TaW (Cm) was studied in PBEsol+SOC, where its TCR at room temperature equals 0.36 % per K, its specific electrical resistance at 77 K equals 1.1 micro-ohm cm, its resistivity of a 8 nm nanowire along the most favorable of the three axes at room temperature equals 15 micro-ohm cm, its current-weighted electron mean free path at room temperature equals 12 nm, its Drude scattering time τ at room temperature equals 15 fs and its electronic thermal conductivity κe at room temperature estimated using the Wiedemann-Franz law equals 100 W/m·K.

A (100)-oriented surface of CuAl₂O₄ (Fd3̄m) (2 O termination above 2 Al and 2 O and, on the other side, Cu termination above 2 O) was studied in r²SCAN, where its mean specific surface energy equals 1.46 J m-2 and its mean tensile surface stress averaged over in-plane directions equals 1.0 N/m.

Within r²SCAN, NaPaGeO₅ (C2/c) is found to have a ΔE_hull of 39 meV atom⁻¹, a cohesive energy (E_coh) of 5.96 eV/atom, a density of 5.57 g/cm3 and a formation energy E_f calculated with spin–orbit coupling (SOC) of -2.782 eV/atom.

Bi₂MnTiO₆ (R3) was studied in r2SCAN+U, where its vib. free energy (50 K) equals 54 meV atom⁻¹, its vib. free energy (100 K) equals 52 meV atom⁻¹, its vib. free energy (200 K) equals 39 meV atom⁻¹, its vib. free energy (298 K) equals 18 meV atom⁻¹, its vib. free energy (600 K) equals -85 meV atom⁻¹ and its vib. free energy (1000 K) equals -278 meV atom⁻¹.

Ti₃Ta₃Ir₂ (R32) was studied in r²SCAN, where its L* equals 84, its CIELAB a* (+ red, − green) equals -2, its b* equals 0.00 and its chroma in the CIE L*a*b* colour space equals 2.

Within r2SCAN+rVV10, a (213̄0)-oriented surface of hexagonal LaBr₃ (2 Br termination above Br and La, from the bulk band edges) is found to have a CBM depth below vacuum of 3.85 eV.

CaRhTeO6 (P-31c) was studied in r²SCAN, where its mean Bader atomic volume of calcium equals 12.3 Å3, its mean Bader atomic volume of rhodium equals 11.0 Å3, its mean Bader atomic volume of tellurium equals 8.7 Å3 and its mean Bader atomic volume of oxygen equals 14.1 Å3.

Ca₂NiO₄ (I4/mmm) (nonmagnetic calculation) was studied in RPA@r2SCAN, where its total energy relative to the FM-initialised calculation equals 10.13 meV per Ni atom.

Within r²SCAN, ordered LaIn₀.₅Ga₁.₅ (Fmmm) is found to have a number of electrons in occupied 5d states per La atom of 2.0, an occupied La 5d band center relative to the Fermi level of -1.67 eV, a number of electrons in occupied 4f states per La atom of 0.1, an occupied La 4f band center relative to the Fermi level of -1.39 eV, a number of electrons in occupied 5s states per In atom of 1.0 and an occupied In 5s band center relative to the Fermi level of -6.06 eV.

Within r²SCAN, Sr2NBr (R-3m) (remark: without LO-TO splitting) is found to have a highest optical phonon frequency at Γ of 378 cm^-1.

Within r²SCAN, Ag₃PSe₄ (Pmn2₁) is found to have a bulk modulus B of 42 GPa.

Within r2SCAN+rVV10 shifted to the HSE06 gap, C₁₉H₁₆BrNO (P2₁) is found to have a n (E ∥ b, λ = 589 nm) of 1.82, a refractive index for 589 nm light polarised at an angle of 43° to the a-axis of 1.82 and a refractive index n for 589 nm light polarised at 32° to the c axis of 1.95.

Nb₂Au₂Hg₇Pb₅S₄ (P3m1) was studied in r²SCAN, where its volume per atom equals 25.0 Å³ per atom.

Within r2SCAN+U, Ni₂Pt₃O₈ (C2/m) (remark: without LO-TO splitting) is found to have a highest optical phonon frequency at Γ of 677 cm^-1.

C₂H₅CuINS (P31c) was studied in HSE, where its calculated direct gap Eg^dir equals 2.57 eV, its calculated Eg^SOC equals 2.47 eV and its calculated SOC-corrected minimum direct gap equals 2.47 eV.

Within r2SCAN+SOC, holes in the valence band of Ba₂TaO₃N (Cmcm) is found to have a max. power factor/τ (T = 300 K) of 9.1 ×10¹⁰ W/(m K² s), a max. power factor/τ (T = 600 K) of 17 ×10¹⁰ W/(m K² s) and a max. power factor/τ (T = 900 K) of 23 ×10¹⁰ W/(m K² s).

Li₄CoAlO₆ (C2) was studied in r2SCAN+U, where its number of electrons in occupied 3d states per Co atom equals 6.7, its DOS-weighted average of E − E_VBM over occupied Co 3d states equals -4.57 eV, its number of electrons in occupied 3p states per Al atom equals 0.6, its DOS-weighted average of E − E_VBM over occupied Al 3p states equals -3.61 eV, its number of electrons in occupied 2p states per O atom equals 5.1 and its DOS-weighted average of E − E_VBM over occupied O 2p states equals -2.20 eV.

MgAl₄SiP₆ (P4̄2₁m) (temperature: 300) was studied in r²SCAN, where its largest principal value of the r2SCAN BTE lattice thermal conductivity tensor at room temperature equals 47.16 W/m·K, its mean κ_lat at room temperature with no phonon–isotope scattering (r2SCAN phonon BTE) equals 45.46 W/m·K, its τ_4ph⁻¹/τ_tot⁻¹ for heat-carrying modes (r2SCAN-BTE, T = 300 K) equals 6.5 %, its cutoff MFP giving half of the total lattice thermal conductivity at room temperature by the BTE with the r2SCAN meta-GGA equals 306.3 nm, its r2SCAN-BTE κl ∥ a at room temperature equals 47.16 W/m·K and its κL along b at room temperature (r2SCAN, phonon BTE) equals 47.16 W/m·K.

CaScLi2Ga2 (P-3m1) was studied in HISS, where its volume per atom equals 20.9 Å³ per atom.

Within HSE, In₂GaBi₃ (I4̄m2) is found to have a calculated electronic band gap of 0.00 eV.

Within HSE06+SOC, electrons in Na2AuBi (Cmcm) is found to have an absolute Seebeck coefficient S(T = 600 K) at doping level N = 1e+18 cm⁻³ of -199 μV/K, an absolute Seebeck coefficient S(T = 600 K) at doping level N = 1e+19 cm⁻³ of -302 μV/K, an absolute Seebeck coefficient S(T = 600 K) at doping level N = 1e+20 cm⁻³ of -137 μV/K and an absolute Seebeck coefficient S(T = 600 K) at doping level N = 1e+21 cm⁻³ of -54 μV/K.

Bi₂FeSnO₆ (P2₁/c) was studied in r2SCAN+U, where its electron effective mass at 19° from the c axis equals 0.59 m_e, its effective electron mass at 19° to the a* axis equals 1.2 m_e and its electron effective mass along the b axis equals 2.3 m_e.

Within r²SCAN, ThAg₂ (P6/mmm) is found to have an imaginary part of the interband dielectric function at 3 eV of 9.5 and an imaginary part of the interband dielectric function at 5 eV of 6.4.

Ba₂BiMgO₆ (Fm3̄m) was studied in r2SCAN+rVV10, from the Fermi surface, where its average Drude plasma frequency equals 1.54 eV.

Within r²SCAN, YPtAl₅ (P4/mmm) is found to have a bulk modulus B of 102 GPa.

Within r²SCAN, YPd₂Si (Pnma) is found to have a volume per atom of 17.5 Å³ per atom.

Zr₃Ti₂Sb₃ (P6₃/mcm) was studied in r²SCAN, where its calculated Eg^SOC equals 0.00 eV.

TiGa₂ (Cmmm) (uniaxially strained by +2.4% along [010], zero transverse strain) was studied in WC, where its mean density of states in a window of roughly ±0.2 eV centred on EF equals 0.445 states/eV per atom.

Within r²SCAN, Mg₂TaNi₃Sb₃ (Cc) is found to have a C46 of -1.0 GPa.

Ge at the In position (site 2 of 6) in In₂NP (P3m1) (1 out of 18) was studied in N12 (remark: doubtful: it includes the strain energy of another functional's geometry), where its substitutional energy equals -0.53 eV.

Within r2SCAN+U, MgFeAlCr₃O₈ (P1) is found to have a largest on-site spin moment (sphere-integrated) of 3.31 μ_B.

Within HSE, beta-NaFeO2-type CdGeN₂ is found to have an E_form of 0.00 eV/atom.